Simulation summary

TaOBr₃ (C2/m), at 300 K by r²SCAN+rVV10 → frequency at 50% cumulative lattice thermal conductivity 104 1/cm, frequency at 90% cumulative lattice thermal conductivity 608 1/cm
La₁₅GdO₂₄ (C2), at 300 K by DFT (r2SCAN) → frequency at 50% cumulative lattice thermal conductivity 46 1/cm, frequency at 90% cumulative lattice thermal conductivity 100 1/cm
IrGe₄ (P3₁21), at 300 K by DFT (r2SCAN) → frequency at 50% cumulative lattice thermal conductivity 42 1/cm, frequency at 90% cumulative lattice thermal conductivity 82 1/cm
CrMoSe4 (P-6m2), at 600 K by r²SCAN+rVV10 → frequency at 50% cumulative lattice thermal conductivity 67 1/cm, frequency at 90% cumulative lattice thermal conductivity 121 1/cm
Al₂O₃ (C2/m), at 300 K by DFT (r2SCAN) → frequency at 50% cumulative lattice thermal conductivity 99 1/cm, frequency at 90% cumulative lattice thermal conductivity 395 1/cm
BaIn₂F₈ (C2/m), at 300 K by DFT (r2SCAN) → frequency at 50% cumulative lattice thermal conductivity 61 1/cm, frequency at 90% cumulative lattice thermal conductivity 194 1/cm
VOCl (Pmmn), at 300 K by r²SCAN+U+rVV10 → frequency at 50% cumulative lattice thermal conductivity 72 1/cm, frequency at 90% cumulative lattice thermal conductivity 310 1/cm
AgInSnSe4 (I-4), at 300 K by r²SCAN+rVV10 → frequency at 50% cumulative lattice thermal conductivity 25 1/cm, frequency at 90% cumulative lattice thermal conductivity 48 1/cm
ordered Mg₀.₅Zn₀.₅Te (Pna2₁), at 300 K by r²SCAN+rVV10 → frequency at 50% cumulative lattice thermal conductivity 29 1/cm, frequency at 90% cumulative lattice thermal conductivity 66 1/cm
ordered AuSe₀.₅S₀.₅ (Cm), at 300 K by r²SCAN+rVV10 → frequency at 50% cumulative lattice thermal conductivity 42 1/cm, frequency at 90% cumulative lattice thermal conductivity 99 1/cm
CuSi2P3 (Cc), at 600 K by DFT (r2SCAN) → frequency at 50% cumulative lattice thermal conductivity 50 1/cm, frequency at 90% cumulative lattice thermal conductivity 131 1/cm
CuZn₂MnS₄ (I4̄2m), at 300 K by DFT (r2SCAN) → frequency at 50% cumulative lattice thermal conductivity 45 1/cm, frequency at 90% cumulative lattice thermal conductivity 82 1/cm
K₂PtF₆ (P3̄m1), at 300 K by DFT (r2SCAN) → frequency at 50% cumulative lattice thermal conductivity 46 1/cm, frequency at 90% cumulative lattice thermal conductivity 216 1/cm
BSe (R3̄m), at 600 K by r²SCAN+rVV10 → frequency at 50% cumulative lattice thermal conductivity 126 1/cm, frequency at 90% cumulative lattice thermal conductivity 205 1/cm
CaTiO₃ (P2₁/c), at 600 K by DFT (r2SCAN) → frequency at 50% cumulative lattice thermal conductivity 72 1/cm, frequency at 90% cumulative lattice thermal conductivity 316 1/cm
InTe (P-6m2), at 600 K by r²SCAN+rVV10 → frequency at 50% cumulative lattice thermal conductivity 31 1/cm, frequency at 90% cumulative lattice thermal conductivity 58 1/cm